First-principles data

Formula & Space group & System & Method & Remark & Average volume per atom [Å3/atom] \\
\hline
MnNi$_3$Te$_4$ & P$\bar{4}$3m, no. 215 & - & r²SCAN & not the ground state & 22.6 \\
UNp$_2$F$_{11}$ & Ibam, no. 72 & - & r2SCAN+U & - & 17.8 \\
ordered TiPtAuIn$_{0.5}$Al$_{0.5}$ & P$\bar{4}$m2, no. 115 & - & HSE06 & - & 16.5 \\
Cm$_2$SeF$_4$ & R$\bar{3}$m, no. 166 & - & r²SCAN & - & 15.7 \\
Nb$_4$P$_5$ & I4/m, no. 87 & ε$_{biax}$ = +0.5% in the (001) plane & PET-OMat-S (machine-learned potential) & - & 17.4 \\
CsAc(SeO$_4$)$_2$ & P$\bar{3}$, no. 147 & - & r²SCAN & - & 21.2 \\
TaAlCo$_4$ & F$\bar{4}$3m, no. 216 & - & HSE06 & - & 11.7 \\
Co$_4$InGe$_3$ & R3, no. 146 & - & r²SCAN & - & 13.2 \\
CrCu3 & Pm-3m & - & optB86b-vdW & - & 12.5 \\
NaSr2CeF8 & I-4m2, No. 119 & - & r2SCAN+U & - & 15.6 \\
Mn$_2$Mg$_5$Ga & Pbam, no. 55 & - & PBEsol & - & 17.8 \\
Na$_2$AgCl$_3$ & I4/mmm, no. 139 & - & PET-OMat-S+D3(BJ) (machine-learned potential) & - & 21.3 \\
Zr$_2$Ni$_3$Sn$_2$ & R3m, no. 160 & - & r²SCAN & - & 17.0 \\
Ag2BeSiO4 & I-4 & - & r²SCAN & - & 11.1 \\
Hf$_2$VSi$_2$ & P4/mbm, no. 127 & - & r²SCAN & - & 16.3 \\
Sc5AgSe8 & F-43m & - & LDA & - & 23.9 \\